r²SCAN run on Cs3LaN18 (P-1) finished: shear modulus μ = 7.8 GPa, modulus of elasticity in tension = 20.9 GPa, Poisson's ratio = 0.34, mass density = 3.29 g/cc, bulk modulus (K) = 21.9 GPa, universal anisotropy index A^U = 0.96
r2SCAN with spin–orbit coupling run on GeO6SrTe (P312), valence-band holes (remark: The holes are so heavy that they may hop rather than move in bands, which the calculation assumes) finished: maximum power factor divided by relaxation time at 300 K = 17 ×10¹⁰ W/(m K² s), maximum power factor divided by relaxation time at 600 K = 18 ×10¹⁰ W/(m K² s), maximum power factor divided by relaxation time at 900 K = 18 ×10¹⁰ W/(m K² s)
r²SCAN run on neptunium diarsenide (NpAs2) (P4/nmm) finished: Fermi-level DOS including spin-orbit effects = 0.54 per eV per atom
r²SCAN run on AlRhV6 (Pm-3) finished: electronic density of states at the Fermi level N(E_F) = 0.92 per eV per atom
r2SCAN+rVV10 run on NaNdSe2 (R-3m) finished: rms atomic displacement of sodium per Cartesian direction at 0 K = 0.074 angstrom, rms atomic displacement of neodymium per Cartesian direction at 0 K = 0.037 angstrom, rms atomic displacement of selenium per Cartesian direction at 0 K = 0.043 angstrom
derived from Berry phases under strain for piezoelectricity (r2SCAN+rVV10, with HSE06's ε∞) run on MnS4Zn3 (I-42m) finished: clamped-film sensing figure of merit = 2.5 GV/m
r²SCAN run on CdFO4Re (C2/m) finished: energy above the convex hull = 53 meV per atom, cohesive energy of the solid = 4.81 eV/atom, mass density = 5.43 g/cc, formation energy with SOC = -1.816 eV/atom
r²SCAN run on In4La5Sn (P4/mmm) (remark: elastically unstable) finished: single-crystal elastic constant C11 = 42.9 GPa, single-crystal elastic constant C12 = 68.1 GPa, single-crystal elastic constant C13 = 45.6 GPa, single-crystal elastic constant C33 = 57.7 GPa, single-crystal elastic constant C44 = 31.4 GPa, single-crystal elastic constant C66 = 27.7 GPa
PET-OMat-S (machine-learned potential) run on RbKCa2As2 (P4mm) finished: frequency of the lowest Γ-point optical mode (negative values denote imaginary frequencies) = 44.70 1/cm, isotropic average of the lattice thermal conductivity tensor at 300 K = 0.844 W/(m·K), lattice thermal conductivity perpendicular to the c axis at 300 K = 1.053 W/(m·K), c-axis component of the lattice thermal conductivity tensor at 300 K = 0.425 W/(m·K), average lattice thermal conductivity of the isotopically pure crystal at 300 K = 0.852 W/(m·K)
r²SCAN run on ThB4 (P4/mbm) finished: shear modulus μ = 187 GPa, modulus of elasticity in tension = 430 GPa, Poisson's ratio = 0.15, mass density = 8.42 g/cc, bulk modulus (K) = 204 GPa, universal anisotropy index A^U = 0.04; vs observed: Young's modulus 148 GPa (ThB4 type), density 8.45 g/cm³ (ThB4 type, theoretical, from lattice)
r²SCAN run on Lu5Ni2Sn (I4/mcm), no spin finished: mass density = 10.21 g/cc, cohesive energy of the solid = 4.75 eV/atom, N(E_F) = 0.767 per eV per atom
PBEsol run on Ag7Ir (Fm-3m), at 3 GPa finished: calculated electronic band gap = 0.0 eV
dielectric-dependent PBE0 run on a-Si0.6Zn0.4O1.6/gallium nitride (remark: a learned potential made the glass) finished: calculated E_g,ins = 7.018 eV
r2SCAN+U run on F6Ni2Pd (P4_2/mnm) finished: energy above the convex hull = 16 meV per atom, mass density = 5.16 g/cc
r²SCAN run on RhSmZn (Pnma) finished: average interband contribution to Im(ε) in the 800–2500 nm range = 37
r2SCAN+rVV10 run on Ba8RhAg2 (C2/m) finished: Ba 5d contribution to N(E_F) in states per eV per Ba atom = 0.72, Rh 4d contribution to N(E_F) in states per eV per Rh atom = 0.11, Ag 4d contribution to N(E_F) in states per eV per Ag atom = 0.019